r2SCAN+U+rVV10 run on MoTl3Cl5 [Cmme] finished: net magnetic moment = 0.00 μB/formula unit
r²SCAN run on AgCo6Y12 [Im-3] finished: magnetic moment = 0.73 μB per formula unit
HISS run on CrNbS5 [P21/m] finished: magnetic moment = 3.00 μB per formula unit
r2SCAN+U run on AlMnSiO5 [Pnma] finished: net moment = 0.00 μB/formula unit
r²SCAN run on Zn3MgTe4 [I-42m] finished: magnetic moment per formula unit = 0.00 μB
HSE run on AgLi2P [P63/mmc] finished: total magnetic moment = 0.00 μB per formula unit
r²SCAN run on Fe9Ni [P-6m2] (remark: another spin order may be lower) finished: magnetic moment = 25.12 μB/formula unit
r²SCAN run on Y5Ru [C2/m] finished: net magnetic moment = 0.00 μB per formula unit
r²SCAN run on OsRuRe2 [Imm2] finished: magnetic moment = 0.00 μB per formula unit
PBE+U run on Ti2TaNbO8 [C2/m] (remark: another spin order may be lower) finished: total magnetic moment per formula unit = 0.89 μB
r²SCAN run on FeMn5Ni6 [C2/m] (remark: doubtful: it relaxed to a cell whose proportions differ from the given one's by over 8%; another spin order may be lower) finished: magnetic moment per formula unit = 26.74 μB
r²SCAN run on Ba24SnNb15O64 [R3m] (remark: the magnetic order is undecided) finished: total magnetic moment = 1.00 μB per formula unit